Computed values

r2SCAN with HSE06 band edges predicts that Cl on the S site (Cl(S)) in argyrodite-type TaAg7S6 (Pc) (site 2a at 0.94 0.25 0.36) has a transition level ε(+/0) measured from the VBM of 1.67 eV and a donor ionization energy (+/0) of 0.02 eV.
HSE06 predicts that H at an interstitial site (H(i)) in ordered AlAs0.5P0.5 (P-4m2) has a transition level ε(+/-) measured from the VBM of 1.20 eV and a transition level ε(+/-) measured down from the CBM of 0.72 eV.
HSE06 predicts that a substitutional S dopant complexed with O at an interstitial site (S(Si)–O(i)) in diamond cubic silicon (Fd-3m) has a transition level ε(2+/+) measured from the VBM of 0.49 eV, a transition level ε(2+/+) measured down from the CBM of 0.66 eV, a transition level ε(+/0) measured from the VBM of 0.81 eV and a donor ionization energy (+/0) of 0.33 eV.
r2SCAN with HSE06 band edges predicts that interstitial H in KH3Se2O8 (P21/c) has an acceptor ionization energy (0/-) of 2.94 eV and a transition level ε(0/-) measured down from the CBM of 2.89 eV.
HSE06 predicts that H at an interstitial site complexed with H at an interstitial site (H(i)–H(i)) in α-alumina (remark: a lower state of H_i–H_i(+3) may be missing) has a transition level ε(3+/2+) measured from the VBM of 0.19 eV and a transition level ε(3+/2+) measured down from the CBM of 7.91 eV.
HSE06 predicts that a Ti vacancy defect (Vac(Ti)) in β-bismuth tetratitanate (site 4i at 0.12 0 0.53) (remark: further charges may be stable; By its imaginary polar vibration the perfect crystal would distort at 0 K, and these numbers are for the undistorted form) has a transition level ε(2+/+) measured from the VBM of 0.99 eV, a transition level ε(2+/+) measured down from the CBM of 2.53 eV, a transition level ε(+/0) measured from the VBM of 1.02 eV, a donor ionization energy (+/0) of 2.51 eV, a transition level ε(0/4-) measured from the VBM of 1.24 eV and a transition level ε(0/4-) measured down from the CBM of 2.28 eV.
HSE06 predicts that a Br vacancy defect (Vac(Br)) in C12H18Br4 (Cc) (site 4a at 0.36 0.02 0.31) has a transition level ε(+/0) measured from the VBM of 1.02 eV, a donor ionization energy (+/0) of 4.34 eV, an acceptor ionization energy (0/-) of 2.47 eV and a transition level ε(0/-) measured down from the CBM of 2.89 eV.
DD-RSH-CAM predicts that Mg on the In site (Mg(In)) in calcium indium fluoride (CaInF5) (C2/c) (remark: further charges may be stable) has a transition level ε(+/0) measured from the VBM of 3.28 eV, a donor ionization energy (+/0) of 8.43 eV, an acceptor ionization energy (0/-) of 4.67 eV and a transition level ε(0/-) measured down from the CBM of 7.04 eV.
HSE06 gives N on S's site in BaZnSnS4 (Fdd2) (site 16b at 0.03 0.38 0.63) a transition level ε(2+/0) measured from the VBM of 0.73 eV, a transition level ε(2+/0) measured down from the CBM of 2.69 eV, an acceptor ionization energy (0/-) of 1.19 eV and a transition level ε(0/-) measured down from the CBM of 2.22 eV.
DD-RSH-CAM gives Mg on the In site (Mg(In)) in indium antimonate (P21/c) (remark: further charges may be stable) an acceptor ionization energy (0/-) of 1.97 eV and a transition level ε(0/-) measured down from the CBM of 2.05 eV.
DD-RSH-CAM gives an As vacancy defect (Vac(As)) in gallium aluminum arsenide (GaAl2As3) (Cc) (site 4a at 0.37 0.42 0.12) (remark: further charges may be stable) a transition level ε(3+/+) measured from the VBM of 0.35 eV, a transition level ε(3+/+) measured down from the CBM of 1.81 eV, a transition level ε(+/-) measured from the VBM of 1.12 eV, a transition level ε(+/-) measured down from the CBM of 1.04 eV, a transition level ε(-/2-) measured from the VBM of 1.96 eV and a transition level ε(-/2-) measured down from the CBM of 0.20 eV.
HSE06 predicts that S on O's site in B-Ta2O5 (C2/c) (site 8f at 0.11 0.45 0.97) (remark: further charges may be stable) has a transition level ε(4+/0) measured from the VBM of 2.60 eV and a transition level ε(4+/0) measured down from the CBM of 2.11 eV.
r2SCAN with HSE06 band edges predicts that Sb on the Te site (Sb(Te)) in TeSeO4 (Cc) (remark: further charges may be stable) has a transition level ε(+/-) measured from the VBM of 1.41 eV and a transition level ε(+/-) measured down from the CBM of 2.78 eV.
HSE06 predicts that a Sb antisite on the Se site (Sb(Se)) in orthorhombic antimony selenide (site 4c at 0.37 0.25 0.55) has a transition level ε(+/-) measured from the VBM of 0.82 eV and a transition level ε(+/-) measured down from the CBM of 0.62 eV.
r2SCAN+rVV10 with HSE06 band edges predicts that Mg vacancy in MgHg2CdTe4 (I-42m) (remark: further charges may be stable) has a transition level ε(2+/0) measured from the VBM of 0.16 eV, a transition level ε(2+/0) measured down from the CBM of 0.96 eV, a transition level ε(0/2-) measured from the VBM of 0.42 eV and a transition level ε(0/2-) measured down from the CBM of 0.69 eV.
DD-RSH-CAM predicts that interstitial H in Na6MgS4 (P63mc) has a transition level ε(+/-) measured from the VBM of 3.13 eV and a transition level ε(+/-) measured down from the CBM of 1.72 eV.